First-principles data

At the DFT-r2SCAN level, Sr3MgPt8 (space group R3m, #160) shows a V/N of 19.2 A^3/atom.
According to WC, LaY2RhPd2Al3 (space group Amm2, #38) (-3% [001] uniaxial strain) has a near-Fermi-level density of states (DOS, window half-width ≈ 0.2 eV) of 0.641 states/eV per atom.
At the r²SCAN+rVV10 level, MgCd2TeSe2 (space group I-4m2, #119) shows a G-modulus of 15 GPa and an elastic modulus of 40 GPa.
At the DFT-PBEsol level, Sr3Al2As4 (space group C2/c, #15) (under 1.5 GPa) (remark: doubtful) shows a direction-averaged optical dielectric constant of 9.698 and a direction-averaged n(0) of 3.114.
According to DFT-r2SCAN, CdLa2SiO6 (space group R-3, #148) has a lowest optical-branch frequency at the BZ center (negative for an imaginary mode) of 89.13 cm-1, a direction-averaged optical dielectric constant of 4.495, a direction-averaged n(0) of 2.120 and a birefringence Δn (n_e − n_o) of -0.072.
According to DFT-r2SCAN, AgCu2PSe4 (space group I-42m) has a main component V_zz of the EFG tensor at P of 0.29 ×10²¹ V/m², a η_Q(P) of 0.00, a main component V_zz of the EFG tensor at Se of 42.8 ×10²¹ V/m² and a η_Q(Se) of 0.10.
At the r²SCAN with HSE06 band edges level, interstitial oxygen in K2Zn(H2P2O7)2·2H2O (space group P-1, #2) shows a (−2/−1) double acceptor level above the valence band of 3.32 eV and a (−2/−1) double acceptor level below the conduction band of 3.81 eV.
At the DFT-r2SCAN level, KNa4F5 (space group C2/m, #12) shows a DOS effective mass m_d* of the conduction band of 0.57 m_0, a N_C (300 K) of 1.1e+19 cm^-3, a gap to the next-higher conduction band of 2.65 eV, a m_h* of 10 m_0, a density of states effective mass of holes of 13 m_0 and an effective density of states in the valence band at 300 K of 1.2e+21 cm^-3.
According to DFT-r2SCAN, MgNiIn4 (space group I4/mcm, #140) has a width of the photon-energy range with hyperbolic dispersion of 0.00 eV and an average interband ε₂ between 800 and 2500 nm of 51.
At the BEEF-vdW level, Zr5Al3 (space group I4/mcm, #140) (-1.5% [001] uniaxial strain) (remark: doubtful: the average over energy may be far from the value at the Fermi level itself, and can even change the other way) shows a near-Fermi-level density of states (DOS, window half-width ≈ 0.4 eV) of 1.114 states/eV per atom.
At the r²SCAN+U level, iron(III) selenate (10-1) (space group P21/c, #14) (outermost layer 3 O, subsurface O, Se and O) shows a computed band gap at the surface of 1.21 eV.
According to DFT-r2SCAN, Pd3Se2 (space group Cmcm, #63) has a bulk modulus B of 128 GPa.
According to DFT-r2SCAN, SrLaPd2In4 (space group Amm2) has a C44 of 16.5 GPa, a C55 of 27.8 GPa and a C66 of 54.2 GPa.
At the DFT-r2SCAN level, YMg2Sn (space group P4/mmm, #123) shows a maximum ρλ over the transport axes of 19.5 ×10⁻¹⁶ Ω m².
At the r²SCAN+rVV10 level, Sr6Bi3O (space group Cmc21, #36) shows a V/N of 39.1 A^3/atom.
According to r²SCAN+rVV10, LiPbInCl6 (space group P-31c, #163) has a V/N of 25.3 A^3/atom.
According to r²SCAN+rVV10 shifted to the HSE06 gap, 2,4,6-trichloro-1,3,5-triazine (space group C2/c, #15) has a long-wavelength refractive index of 1.79, an optical permittivity ε_opt of 3.20, a refractive index at 589 nm of 1.83, a zero-frequency electronic birefringence Δn(0) of 0.383, a birefringence at a wavelength of 589 nm of 0.417 and a constringence of 31.
According to DFT-r2SCAN, the (110) surface of Co3GaAl2 (space group P4/mmm) (ending in Co3GaAl2 over Co3GaAl2) has a surface energy γ of 2.05 J/m2.
At the DFT-r2SCAN level, CoPtAl2 (space group Fm-3m, #225) shows a DOS(E_F) (with SOC) of 0.20 per eV per atom and an E_coh with spin-orbit coupling of 5.06 eV/atom.
At the r²SCAN with HSE06 band edges level, sulfur replacing fluorine in SrVO2(SeO3)F (space group Pbca, #61) (under the most favorable growth conditions for the defect) (remark: further charges may be stable) shows a formation energy for E_F in the middle of the band gap of 5.68 eV.
According to DFT-r2SCAN, Ba2PdPt4Ge3 (space group P-4m2) has a ΔE_f of -0.72 eV/atom.
According to r²SCAN shifted to the HSE06 gap, La3AuGeS7 (space group P63, #173) has an ordinary refractive index at 589 nm of 2.80 and a RI at 589 nm (along c) of 2.74.
At the r²SCAN+rVV10 with HSE06 band edges level, a potassium-site vacancy in K8At5Br3 (space group R-3m, #166) (site multiplicity 18, Wyckoff letter h, frac. coords 0.16 0.84 0.59) shows a zero-phonon line for electron capture in charge state 0 of 2.39 eV, a lattice reorganization energy λ (e⁻ capture, initial q = 0) of 1.13 eV, a mean phonon energy of the q → q − 1 electron-capture transition with q = 0 of 11 meV, a lower limit on the Huang–Rhys factor for electron capture by a center of charge 0 of 100.8, a classical electron capture barrier ΔE_b (initial charge 0) of 0.35 eV and a PL band maximum ħω_max for radiative capture of a CBM electron in charge state 0 of 1.26 eV.
At the r²SCAN+rVV10 level, FeIn2Te4 (space group Cm, #8) shows a G-modulus of 13 GPa and an elastic modulus of 35 GPa.